Simulation summary

Q: What does r²SCAN give for Rh₂Pd₃Pt₃ (Pmmm)?
A: The Rh-projected spin moment magnitude from a calculation with spin-orbit coupling is 0.57 Bohr magnetons, the Pd-projected spin moment magnitude from a calculation with spin-orbit coupling is 0.28 Bohr magnetons, the Pt-projected spin moment magnitude from a calculation with spin-orbit coupling is 0.22 Bohr magnetons and the net μ_spin (SOC) is 2.54 μB per formula unit.

Q: What does r2SCAN + spin-orbit coupling give for K₂AgCuCl₄ (Imma)?
A: The VB spin splitting is 0.00 meV, the VB spin-splitting coefficient α is 0.00 eV Å, the conduction-band spin splitting Δ_c is 0.00 meV and the conduction band spin splitting parameter α_c is 0.00 eV Å.

Q: What does r2SCAN+rVV10 give for Cs₂Ag₂CaBr₆ (C2/m)?
A: The formation energy relative to the convex hull is 55 meV per atom, the cohesive energy E_c is 3.23 eV/atom and the mass density is 4.32 g/cm³.

Q: What does HSE06 give for the (01-11) surface of Sm2O2Se (P-3m1) (ending in O over Sm, from the bulk band edges) (remark: 4f levels left out)?
A: The surface IP is 5.41 eV.

Task: estimate the HSE06 result for Fe2CrTi3(PO4)6 (P1).
Answer: calculated band gap 1.54 eV

Q: What does r2SCAN+rVV10 give for the NiAl (110)–N-terminated tungsten carbide-structured TaN (0001) interface?
A: The work of separation W_sep is 3.74 J/m2, the work of adhesion (limited to the metal's work of cohesion) is 3.74 J/m2, the θ_c is 29 ° and the vertical distance across the interface is 1.49 angstrom.

Task: estimate the r2SCAN + spin-orbit coupling result for MnFeCo₂ (P4/mmm).
Answer: m_orb(Co) for M ∥ c 0.050 Bohr magnetons and orbital moment μ_L of Co for spins parallel to the a axis 0.049 Bohr magnetons

Task: estimate the r²SCAN result for Cu₂MgO₄ (P3m1).
Answer: magnetic moment 0.38 μB per atom

Q: What does r²SCAN give for Ho₂Mg₃Ni₂ (Cmmm)?
A: The mass density is 5.86 g/cm³, the formation energy with respect to competing phases is -4 meV per atom and the DOS at E_F is 0.58 per eV per atom.

Q: What does r2SCAN+rVV10 give for C₂H₅CuINS (P31c)?
A: The formation energy relative to the convex hull is 144 meV per atom, the cohesive energy E_c is 3.90 eV/atom, the mass density is 2.82 g/cm³ and the formation energy per atom including spin-orbit coupling is -0.208 eV/atom.

Q: What does r²SCAN give for AgZnGaS3 (Cm)?
A: The bulk modulus K is 71 GPa.

Task: estimate the r²SCAN result for HfTiCSb (P6₃mc).
Answer: modulus of rigidity 55.2 GPa, E-modulus 147 GPa, ν 0.33, mass density 9.26 g/cm³, bulk modulus B 149 GPa and A_U 2.8

Q: What does r²SCAN give for CuAlTiS₄ (Imma) (at 300 K)?
A: The phonon thermal conductivity (κ_ph) is 4.7 W m⁻¹ K⁻¹, the isotopically pure lattice thermal conductivity is 4.8 W m⁻¹ K⁻¹, the κ_L at 100 nm grain size is 2.6 W m⁻¹ K⁻¹, the phononic thermal diffusivity is 2.3 mm²/s, the ρc_v is 2.08 MJ/(m³ K) and the heat-capacity-weighted mean anharmonic linewidth relative to frequency (%) is 4.3.

Task: estimate the r²SCAN result for Y8BSe4S3 (R-3m).
Answer: E_F-referenced center of mass of the occupied S 3p partial DOS -5.48 eV

In experiments on ZnSeO3 (α), the density is 3.94 g/cm³.
Task: estimate the r²SCAN result for ZnSeO3 (Pnma).
Answer: formation energy relative to the convex hull 44 meV per atom, cohesive energy E_c 3.65 eV/atom and mass density 5.57 g/cm³

Q: What does r²SCAN give for BiSc₃S₆ (P2₁/m)?
A: The Frohlich constant for electrons is 2.31, the stabilisation energy of the electron polaron is 73 meV, the polaron effective mass m*_p (electron) is 2.4 m_e, the Frohlich coupling strength for holes is 1.88, the hole polaron stabilization energy is 58 meV and the effective mass of the hole polaron is 1.3 m_e.

Q: What does PET-MAD-S 1.6 (machine-learned potential) give for Be₂Cd₂SeTe₃ (Amm2)?
A: The lowest zone-center optical phonon frequency (negative if imaginary) is 38.06 cm-1.

Q: What does HSE06 give for MgScMoO₄ (Imma)?
A: The calculated E_g (direct) is 3.25 eV.

Task: estimate the r2SCAN+rVV10 result for RbTlInCl3 (C2/m).
Answer: In–Cl nearest-neighbor distance 2.73 angstrom, Tl–Cl nearest-neighbor distance 2.87 angstrom and Rb–Cl nearest-neighbor distance 3.21 angstrom

Q: What does r²SCAN give for Ti₄PdCu (Cmmm)?
A: The real relative permittivity (n² − k²) at 633 nm is -3.6 and the imaginary dielectric function ε_2(633 nm) is 28.

Task: estimate the r2SCAN with HSE06 band edges result for Pt₂Te₃ on top of 6H-SiC (0001) (remark: this method failed its lab check).
Answer: Φ_Bn 0.67 eV and Φ_Bp 2.24 eV

Task: estimate the r2SCAN+rVV10 result for a cubic NbN (100)/NbPd₃ (001) stack.
Answer: work of separation W_sep 3.10 J/m2, shortest distance across the interface 2.07 angstrom and Φ(NbN) − Φ(NbPd₃) -1.50 eV

Q: What does HSE06 give for C₃₂H₃₀Fe₂N₄O₂ (P1̄)?
A: The calculated E_g (direct) is 4.00 eV and the calculated energy gap including spin-orbit interaction is 3.96 eV.

Task: estimate the r²SCAN result for SrMg₃Pd₂ (P6/mmm).
Answer: formation energy from the elements -0.53 eV/atom